First-principles data

According to PBEsol, orthorhombic RhCu₅ (Cmmm) has a bulk modulus B of 186 GPa. According to r²SCAN, tetragonal CuPN₂ (I4̄2d) has a bulk modulus B of 222 GPa. According to r²SCAN, rhombohedral YCr(BO₃)₂ (R3̄) has a bulk modulus B of 177 GPa. At the r²SCAN+rVV10 level, tetragonal ordered CuTe₀.₂₅S₀.₇₅ (I4̄2m) shows a bulk modulus B of 88 GPa.